{"compound": "AlBaLiTe₃", "space_group": "Cmcm", "method": "Meep, on r2SCAN with the gap of HSE06", "efficiency of a flat lens's zone at 532 nm [%]": 45}